Computed values

[r²SCAN+U] Li3Mn5Cr3O16 [Cm]: nearest-neighbour Mn–O distance = 1.88 Å, nearest-neighbour Li–O distance = 1.91 Å, nearest-neighbour Cr–O distance = 1.97 Å
[r2SCAN meta-GGA] Ca2Pd6ZnB (calcium palladium zinc boride) [R-3m, rhombohedral]: electric field gradient V_zz at Ca = 1.14 ×10²¹ V/m², (V_xx − V_yy)/V_zz at the Ca site = 0.00, Ca quadrupolar coupling constant C_Q (absolute value) = 1.12 MHz, highest Ca NQR frequency = 0.241 MHz, electric field gradient V_zz at Pd = -8.39 ×10²¹ V/m², (V_xx − V_yy)/V_zz at the Pd site = 0.09
[r2SCAN meta-GGA] Y2NpO6 (yttrium neptunium oxide) [P42/mnm, tetragonal]: local magnetic moment on Np = 1.03 Bohr magnetons
[r²SCAN+U] Al2GeV2O10 [Cmcm]: magnetic moment per atom = 0.00 Bohr magnetons per atom
[r²SCAN+rVV10] C6H6CoNO3P [P-1]: elastic stiffness C45 = 2.5 GPa, elastic stiffness C46 = 2.0 GPa, elastic stiffness C56 = 2.1 GPa
[vdW-DF3-opt2] InO3P [P21, monoclinic]: density ρ = 4.07 g cm⁻³, energy above the convex hull of competing phases = 92 meV per atom
[r2SCAN meta-GGA] Co5Ni6Pt intermetallic [Cmmm, orthorhombic]: shear modulus of elasticity = 91.3 GPa, Young modulus = 241 GPa, transverse contraction ratio = 0.32, density ρ = 10.5 g cm⁻³, K = 222 GPa, universal anisotropy factor A_U = 2.9
[r²SCAN+rVV10] Br2FK [P4/mmm, tetragonal]: ab-plane hole mass = 1.2 m₀, c-axis hole effective mass = 3.2 m₀
[HISS] magnesium sesquicarbide (Mg2C3) [C2/m, monoclinic], (100)-plane biaxial strain: +3%, cell clamped out of plane: lowest zone-centre optic mode frequency (negative when imaginary) = 213.2 cm-1
[r²SCAN with HSE06 band edges] Re on amorphous SiO2 (remark: a learned potential made the glass; doubtful): Schottky barrier Φ_p = 5.01 eV
[r2SCAN meta-GGA] Sc2CuAl3 intermetallic [R-3m, rhombohedral]: pressure derivative of the highest mode frequency = 7.1 cm-1/GPa, Grüneisen parameter γ_i of the highest-wavenumber mode = 1.58, min. Grüneisen γ (modes ≥ 50 cm-1) = 1.24, elastic bulk modulus = 100 GPa
[r2SCAN meta-GGA] LiSnBr3 (lithium tin bromide) [R3c, rhombohedral], (11-20)-oriented surface, 10.8-Å-thick slab (remark: doubtful: it includes the strain energy of another functional's geometry): E_surf = 0.16 J/m²